According to r2SCAN, PdHf4As2Te4 [P2/m] has a magnetic moment of 0.00 μB/formula unit.